Simulation summary

compound & symmetry & method & result \\
\hline
cubic K4 O12 Sr1 U3 & No. 229 & r2SCAN & potassium 3p occupation number per atom 6.0; potassium 3p band centre (filled states only, valence band top at zero) -12.10 eV; uranium 6d occupation number per atom 1.7; uranium 6d band centre (filled states only, valence band top at zero) -3.00 eV; uranium 5f occupation number per atom 2.5; uranium 5f band centre (filled states only, valence band top at zero) -1.76 eV \\
tetragonal Ge2 Rh5 Y2 Zn1 & No. 127 & r2SCAN & hyperbolic window width 0.00 eV; average interband ε₂ between 800 and 2500 nm 41 \\